Calculated properties

When the SrHf0.75Sn0.25O3/PbHf0.25Sn0.75O3 heterojunction grown on BaZr0.75Sn0.25O3(001) is calculated with a dielectric-dependent hybrid+SOC (remark: this method failed a lab check: barrier for electrons), the conduction band offset of the second layer with respect to the first layer is -1.927 eV. When the BaSnO3/LaScO3 heterojunction grown on Sr0.5Pb0.5HfO3(001) is calculated with a dielectric-dependent hybrid+SOC (remark: this method failed a lab check: barrier for electrons), the conduction band offset of the second layer with respect to the first layer is 3.369 eV. We ran HSE06+SOC on the GaAs0.9375P0.0625/In0.25Al0.75P heterojunction grown on GaAs(001) and found that its conduction band offset of the second layer with respect to the first layer is -0.109 eV, its valence band offset of the first layer with respect to the second layer is 0.804 eV, its theoretical bandgap of the first layer is 1.35 eV and its theoretical bandgap of the second layer is 2.05 eV. We ran HSE06+SOC on GaAs0.3125Sb0.6875/AlAs on In0.25Ga0.75As(001) and found that its conduction band offset of the second layer with respect to the first layer is -0.157 eV, its valence band offset of the first layer with respect to the second layer is 1.27 eV, its theoretical bandgap of the first layer is 0.727 eV and its theoretical bandgap of the second layer is 1.84 eV.